r2SCAN+rVV10 predicts that BaRh2Bi2 (Fddd, No. 70) has a convex hull distance ΔE_hull of 76 meV atom⁻¹, a cohesive energy of 4.26 eV atom⁻¹, an electronic DOS g(EF) of 0.68 per eV per atom, a bare linear specific-heat coefficient γb of 8.05 mJ/(mol K²), a calculated density of 9.64 g/cm³ and a formation energy E_f calculated with spin–orbit coupling (SOC) of -0.429 eV atom⁻¹.
r2SCAN+rVV10 gives amorphous aluminum silicon boron oxynitride (Al0.37Si0.33B0.3O1.13N0.357) (remark: a learned potential made the glass) a vibrational entropy S_vib at 300 K of 1.47 k_B per atom and a phonon zero-point energy of 109 meV atom⁻¹.
r2SCAN meta-GGA gives MgNiRh14 (P4/mmm) a convex hull distance ΔE_hull of 38 meV atom⁻¹, a cohesive energy of 5.20 eV atom⁻¹, an electronic DOS g(EF) of 1.10 per eV per atom, a bare linear specific-heat coefficient γb of 41.6 mJ/(mol K²) and a calculated density of 11.56 g/cm³.
r2SCAN meta-GGA predicts that Ba7Pt2Au2In (I4/mmm) has a convex hull distance ΔE_hull of 87 meV atom⁻¹, a cohesive energy of 3.54 eV atom⁻¹, an electronic DOS g(EF) of 0.72 per eV per atom, a bare linear specific-heat coefficient γb of 20.3 mJ/(mol K²), a calculated density of 6.08 g/cm³ and a formation energy E_f calculated with spin–orbit coupling (SOC) of -0.604 eV atom⁻¹.